Simulation summary

SrMnGe (P4/nmm) | r2SCAN+rVV10 | cell volume: 142.3 Å³ | number of atoms in the cell: 6 | volume per atom: 23.72 Å³
orthorhombic V$_3$CrMo (Cmcm, orthorhombic) | DFT-HSE06 | cell volume: 261.7 Å³ | number of formula units Z: 4
LaScO3 (P3m1) | PET-OMat-S (machine-learned potential) | cell volume: 70.89 Å³ | number of atoms in the cell: 5
tetragonal Mn$_2$Fe$_3$Co$_2$ (I4mm, tetragonal) | MEAM (force field) | cell volume (14 atoms): 163.9 Å³
BiSb3O2S4 (Cm) | SevenNet-0 (machine-learned potential) | cell volume: 477.1 Å³ | number of atoms in the cell: 20 | volume per atom: 23.86 Å³
rhombohedral RbDyO$_2$ (R-3m, rhombohedral) | DFT-r2SCAN | cell volume (hexagonal axes): 204.5 Å³ | number of atoms in the cell: 12
trigonal Ag$_8$CuSb$_3$ (P3m1, trigonal) | DFT-r2SCAN | cell volume (Z = 1): 237.7 Å³
orthorhombic LiGeIrO$_4$ (Imma, orthorhombic) | DFT-r2SCAN | cell volume (28 atoms): 283.4 Å³
trigonal Sb$_2$Te$_2$ClI (P3m1, trigonal) | optB88-vdW | cell volume: 208.8 Å³ | number of atoms in the cell: 6
hexagonal Ca$_2$Cu$_2$AsSb (P-6m2, hexagonal) | MACE-MPA-0 (machine-learned potential) | cell volume (6 atoms): 132.3 Å³ | volume per atom: 22.05 Å³
rhombohedral CoPd$_5$ (R32, rhombohedral) | DFT-PBEsol | cell volume (hexagonal axes): 254.4 Å³ | number of formula units Z: 3
orthorhombic Nb$_2$Mn$_3$Fe (Ama2, orthorhombic) | DFT-r2SCAN | cell volume (Z = 4): 344.4 Å³
rhombohedral CuBiTe$_2$ (R-3m, rhombohedral) | PET-OMAD-S (machine-learned potential) | cell volume (hexagonal axes): 306.9 Å³ | number of atoms in the cell: 12
cubic MnRhPtSn (F-43m, cubic) | DFT-PBEsol | cell volume (Z = 4): 248.0 Å³
Hg3ZnTe4 (Cmmm) | DFT-PBEsol | cell volume: 417.1 Å³ | number of atoms in the cell: 16
orthorhombic MgTl$_2$CrF$_7$ (Ima2, orthorhombic) | PBE+U | cell volume (Z = 4): 699.6 Å³
TaNbO5 (Pm) | MACE-MPA-0 (machine-learned potential) (remark: doubtful) | cell volume: 100.4 Å³ | number of atoms in the cell: 7 | volume per atom: 14.34 Å³
W3Zn2CdMg6 (Fmmm) | PET-OMAD-S (machine-learned potential) | cell volume (48 atoms): 812.9 Å³
monoclinic SO$_2$ (C2/c, monoclinic) | rVV10 | cell volume: 167.6 Å³ | number of atoms in the cell: 12 | volume per atom: 13.97 Å³
monoclinic C$_{12}$H$_4$Cl$_4$S$_4$ (P2$_1$/c, monoclinic) | r2SCAN+D3(BJ)-ATM | cell volume: 711.0 Å³ | number of formula units Z: 2
monoclinic Au$_2$Ga$_2$SeS$_3$ (Cm, monoclinic) | DFT-r2SCAN | cell volume: 393.2 Å³ | number of formula units Z: 2
Li24Zr15N28 (P3) | r2SCANh | cell volume (Z = 1): 706.9 Å³ | volume per atom: 10.55 Å³
monoclinic HfW$_3$Pd$_4$Si$_4$ (Pm, monoclinic) | HSE12 | cell volume (Z = 1): 175.4 Å³
rhombohedral BeZn$_3$Se$_3$S (R3m, rhombohedral) | OFR2 | cell volume (hexagonal axes): 483.7 Å³ | number of atoms in the cell: 24
monoclinic Bi$_4$SeTe$_5$ (C2/m, monoclinic) | rev-vdW-DF2 | cell volume: 676.2 Å³ | number of atoms in the cell: 20 | volume per atom: 33.81 Å³
tetragonal BaCu$_2$Sb$_2$ (I4/mmm, tetragonal) | DFT-r2SCAN | cell volume (Z = 6): 712.5 Å³ | volume per atom: 23.75 Å³
trigonal SrMgZnN$_2$ (P3m1, trigonal) | DFT-r2SCAN | cell volume (5 atoms): 69.10 Å³
BaAsF (Cmcm) | DFT-PBEsol | cell volume: 279.0 Å³ | number of atoms in the cell: 12
orthorhombic Cu$_3$MoO$_3$ (Pmma, orthorhombic) | DFT-r2SCAN | cell volume (Z = 10): 895.3 Å³
tetragonal RuCuAl (I4mm, tetragonal) | r2SCAN+rVV10 | cell volume (Z = 2): 76.99 Å³
monoclinic NaLiCd$_2$I$_6$ (Cm, monoclinic) | PET-MAD-S 1.6 (machine-learned potential) | cell volume: 757.2 Å³ | number of formula units Z: 2 | volume per atom: 37.86 Å³
tetragonal KLaHfZrO$_6$ (I-4, tetragonal) | MACE-MPA-0 (machine-learned potential) | cell volume (20 atoms): 280.7 Å³ | volume per atom: 14.03 Å³